First-principles data

Task: estimate the DFT-r2SCAN result for Na2Cr2HfS6 (C2/m, monoclinic).
Answer: m_e* along b 2.2 m_e, effective electron mass at 2° to the a direction 2.3 m_e and electron effective mass at 2° from the normal to the ab plane 14 m_e

Task: estimate the DFT-r2SCAN result for a-Hf0.9Mg0.1O1.9 on a SiGe3 substrate (remark: a learned potential made the glass; this method failed its lab check).
Answer: insulator density 8.674 g/cm³ and optical permittivity of the dielectric 4.077

Task: estimate the r2SCAN with HSE06 band edges result for an OsO2/c-BN (001) Schottky contact (remark: this method failed its lab check).
Answer: E_c − E_F at the interface 3.13 eV and E_F − E_v at the interface 2.65 eV

Q: What does DFT-r2SCAN give for Y2Mo2O7 (Fd-3m)?
A: The density is 5.91 g/cm³, the decomposition energy (negative if stable) is 53 meV atom⁻¹, the atomization energy per atom is 6.48 eV atom⁻¹ and the total density of states (TDOS) at E_F is 0.23 per eV per atom.

Q: What does DFT-PBEsol give for ScCoF6 (R-3, rhombohedral)?
A: The net magnetization is 0.5 μ_B/atom.

Task: estimate the DFT-r2SCAN result for CaCu2Sb2 (I4/mmm, tetragonal).
Answer: average Bader volume per Ca atom 15.4 Å³, average Bader volume per Cu atom 16.1 Å³ and average Bader volume per Sb atom 31.2 Å³

Task: estimate the PBE0 result for beta-Bi2Mo2O9.
Answer: ΔH_f -1.7 eV atom⁻¹

Task: estimate the DFT-HSE06 result for a neutral Nb-on-Ga antisite in Nb2Co2GaBi (I-42d) (24-atom cell, from the pure elements) (remark: doubtful: it includes the strain energy of another functional's geometry).
Answer: formation energy E_f 2.9 eV

Task: estimate the BLYP result for TaGe (Cmmm, orthorhombic).
Answer: electronic density of states near the Fermi level (within about 0.4 eV) 0.922 states/eV per atom

Q: What does DFT-r2SCAN give for triclinic samarium orthoborate?
A: The vib. free energy (50 K) is 93 meV atom⁻¹, the vib. free energy (100 K) is 91 meV atom⁻¹, the vib. free energy (200 K) is 83 meV atom⁻¹, the vib. free energy (298 K) is 68 meV atom⁻¹, the vib. free energy (600 K) is -9 meV atom⁻¹ and the vib. free energy (1000 K) is -162 meV atom⁻¹.

Q: What does DFT-HSE06 give for Ag2In2STe3 (C2) (at 1.5 GPa)?
A: The unit-cell parameter a is 13.69 angstrom, the unit-cell parameter b is 6.352 angstrom, the c is 6.263 angstrom, the density is 5.842 g/cm³, the average nearest-neighbor distance ⟨d_NN⟩ is 2.610 angstrom and the mean In-site bond distance (CN = 4) is 2.707 angstrom.

Task: estimate the DFT-r2SCAN result for LaNiRhGaSb (P4/nmm, tetragonal).
Answer: La 5d orbital occupancy per atom 2.3, centre of gravity of the occupied La 5d states with respect to the Fermi energy -2.50 eV, La 4f orbital occupancy per atom 0.2, centre of gravity of the occupied La 4f states with respect to the Fermi energy -1.82 eV, Ni 3d orbital occupancy per atom 8.9 and centre of gravity of the occupied Ni 3d states with respect to the Fermi energy -1.79 eV